Q: What does DFT (PBEsol) give for CoNiHf3Si4 [Cm]?
A: The unit cell volume (18 atoms) is 264.7 Å³.

Q: What does DFT (PBEsol) give for PdCoFe4 [P4/mmm]?
A: The unit cell volume (Z = 1) is 71.01 Å³ and the volume per atom is 11.84 Å³.

Q: What does DFT (r2SCAN) give for TaCoSi [P-42m]?
A: The unit cell volume is 180.1 Å³, the number of formula units Z is 4 and the volume per atom is 15.01 Å³.

Task: estimate the SevenNet-l3i5 (machine-learned potential) result for VFeCoZn [F-43m].
Answer: unit cell volume 187.3 Å³, number of atoms in the cell 16 and volume per atom 11.71 Å³

Q: What does AM05 give for Fe4Co3Pd [P4/mmm]?
A: The unit cell volume (8 atoms) is 92.18 Å³.

Q: What does DFT-LDA give for In5As4Sb [R3m]?
A: The unit cell volume (hexagonal axes) is 864.8 Å³, the number of formula units Z is 3 and the volume per atom is 28.83 Å³.

Task: estimate the SevenNet-0 (machine-learned potential) result for orthorhombic lanthanum indium oxide.
Answer: unit cell volume 289.7 Å³ and number of formula units Z 4

Q: What does DFT (r2SCAN) give for V2WCr2 [R-3m]?
A: The unit cell volume (hexagonal axes, Z = 3) is 194.5 Å³.

Task: estimate the MACE-MPA-0 (machine-learned potential) result for CaSc2ZrO6 [R3].
Answer: unit cell volume (hexagonal axes, Z = 3) 387.2 Å³

Q: What does PET-MAD-S 1.6 (machine-learned potential) give for AlGaMgO4 [R3m]?
A: The unit cell volume (hexagonal axes, 21 atoms) is 216.0 Å³ and the volume per atom is 10.28 Å³.

Task: estimate the rVV10 result for rhenium ditelluride [P63/mmc].
Answer: unit cell volume 163.8 Å³, number of formula units Z 2 and volume per atom 27.31 Å³

Task: estimate the vdW-DF2 result for CuHg(SeO3)2 [P21/c].
Answer: unit cell volume (Z = 4) 652.8 Å³ and volume per atom 16.32 Å³